According to r2SCAN+rVV10, Ba4GaAs4 (P42/nmc, no. 137) has a band center ε_4s − E_F of occupied As states of -9.36 eV, an As 4p orbital occupancy per atom of 4.5 and a band center ε_4p − E_F of occupied As states of -1.10 eV.

According to r²SCAN, Ca2LaScS4 (P2/m, no. 10) has a band center ε_3p − E_F of occupied S states of -4.74 eV.

At the r²SCAN level, BiZrS2 (R-3m) shows a band center ε_3p − E_F of occupied S states of -4.10 eV.

At the r2SCAN+U+rVV10 level, Tl2AgMnBr6 (C2/m, no. 12) shows a band center ε_3d − E_F of occupied Mn states of -3.87 eV, a Br 4p orbital occupancy per atom of 5.4 and a band center ε_4p − E_F of occupied Br states of -2.18 eV.

At the r²SCAN level, ErNi4As2 (P42/mnm) shows a band center ε_4p − E_F of occupied As states of -4.88 eV.

At the r2SCAN+rVV10 level, GeTaTe4 (Cmc21, no. 36) shows a band center ε_5s − E_F of occupied Te states of -11.59 eV, a Te 5p orbital occupancy per atom of 4.1 and a band center ε_5p − E_F of occupied Te states of -3.31 eV.

According to r2SCAN+rVV10, TiSbS3 (Pnma, no. 62) has a band center ε_3p − E_F of occupied S states of -3.94 eV.

According to r2SCAN+rVV10, HgIn2Te2 (P21/m, no. 11) has a band center ε_5s − E_F of occupied Te states of -11.45 eV, a Te 5p orbital occupancy per atom of 4.3 and a band center ε_5p − E_F of occupied Te states of -3.04 eV.

According to r²SCAN, Y6SnS5 (C2/m) has a band center ε_3p − E_F of occupied S states of -5.36 eV.

At the r2SCAN+rVV10 level, Y6Bi2Sb3Te (C2/m) shows a band center ε_5s − E_F of occupied Sb states of -9.69 eV, a Sb 5p orbital occupancy per atom of 3.9, a band center ε_5p − E_F of occupied Sb states of -2.82 eV, a Te 5s orbital occupancy per atom of 1.7, a band center ε_5s − E_F of occupied Te states of -12.50 eV and a Te 5p orbital occupancy per atom of 4.6.

According to r²SCAN, Y6PSe2S3 (C2/m, no. 12) has a band center ε_3p − E_F of occupied S states of -5.57 eV.

At the r2SCAN+rVV10 level, La3NbSb5 (P63/mcm, no. 193) shows a band center ε_5s − E_F of occupied Sb states of -9.43 eV, a Sb 5p orbital occupancy per atom of 3.5 and a band center ε_5p − E_F of occupied Sb states of -2.71 eV.

At the r²SCAN level, Sc4SiC2Sb (P-6m2, no. 187) shows a band center ε_5s − E_F of occupied Sb states of -9.63 eV, a Sb 5p orbital occupancy per atom of 3.6 and a band center ε_5p − E_F of occupied Sb states of -3.18 eV.

At the r2SCAN+rVV10 level, La6SiP4 (Cmcm, no. 63) shows a band center ε_3p − E_F of occupied P states of -2.36 eV.

At the r²SCAN level, La2CuSnS5 (Cmc21, no. 36) shows a band center ε_5s − E_F of occupied Sn states of -6.36 eV, a Sn 5p orbital occupancy per atom of 1.7, a S 3p orbital occupancy per atom of 4.7 and a band center ε_3p − E_F of occupied S states of -3.42 eV.

At the r²SCAN level, La2Ni3RhAs4 (P-4m2, no. 115) shows a band center ε_4d − E_F of occupied Rh states of -2.82 eV, an As 4s orbital occupancy per atom of 1.6, a band center ε_4s − E_F of occupied As states of -11.75 eV, an As 4p orbital occupancy per atom of 3.6 and a band center ε_4p − E_F of occupied As states of -4.16 eV.

At the r2SCAN+rVV10 level, La6Sb3As2P (C2/m, no. 12) shows a band center ε_5p − E_F of occupied Sb states of -1.48 eV, an As 4s orbital occupancy per atom of 1.5, a band center ε_4s − E_F of occupied As states of -9.80 eV, an As 4p orbital occupancy per atom of 3.9, a band center ε_4p − E_F of occupied As states of -1.83 eV and a P 3p orbital occupancy per atom of 4.0.

At the r²SCAN level, Ba2CuTaS6 (P-3m1, no. 164) shows a band center ε_3p − E_F of occupied S states of -2.59 eV.

According to r²SCAN, HfNbCAs (P-6m2, no. 187) has a band center ε_4s − E_F of occupied As states of -11.52 eV, an As 4p orbital occupancy per atom of 3.6 and a band center ε_4p − E_F of occupied As states of -3.53 eV.

According to r2SCAN+rVV10, Ba2TeSe3 (Immm, no. 71) has a band center ε_4p − E_F of occupied Se states of -2.56 eV.

At the r²SCAN level, Y2GaP (Cmcm, no. 63) shows a band center ε_3p − E_F of occupied P states of -2.80 eV.

At the r2SCAN+U level, RbNp2Cl8 (P-1) shows a band center ε_3p − E_F of occupied Cl states of -2.71 eV.

At the r2SCAN+rVV10 level, Ba2In3Bi5 (Ibam, no. 72) shows a band center ε_6s − E_F of occupied Bi states of -10.87 eV, a Bi 6p orbital occupancy per atom of 3.5 and a band center ε_6p − E_F of occupied Bi states of -2.57 eV.

At the r²SCAN level, EuRuOsP2 (I-4m2, no. 119) shows a band center ε_5d − E_F of occupied Os states of -3.35 eV, a P 3p orbital occupancy per atom of 3.4 and a band center ε_3p − E_F of occupied P states of -5.08 eV.

At the r²SCAN level, CuIn4SnS8 (R3m, no. 160) shows a band center ε_5s − E_F of occupied Sn states of -7.05 eV, a Sn 5p orbital occupancy per atom of 1.8, a S 3p orbital occupancy per atom of 4.7 and a band center ε_3p − E_F of occupied S states of -4.12 eV.

According to r²SCAN, TlNiMnSe3 (P21/m, no. 11) has a band center ε_3d − E_F of occupied Mn states of -3.42 eV, a Se 4p orbital occupancy per atom of 4.6 and a band center ε_4p − E_F of occupied Se states of -3.23 eV.

At the r2SCAN+rVV10 level, RbPtNpS3 (Cmcm, no. 63) shows a band center ε_5f − E_F of occupied Np states of -0.88 eV, a S 3p orbital occupancy per atom of 4.5 and a band center ε_3p − E_F of occupied S states of -3.23 eV.

At the r²SCAN level, Hf2V4Ge3C3 (C2/c, no. 15) shows a band center ε_4p − E_F of occupied Ge states of -3.82 eV, a C 2p orbital occupancy per atom of 3.3 and a band center ε_2p − E_F of occupied C states of -4.34 eV.

At the r2SCAN+rVV10 level, Hg2InBi5 (Cm, no. 8) shows a band center ε_6s − E_F of occupied Bi states of -10.87 eV, a Bi 6p orbital occupancy per atom of 3.2 and a band center ε_6p − E_F of occupied Bi states of -2.72 eV.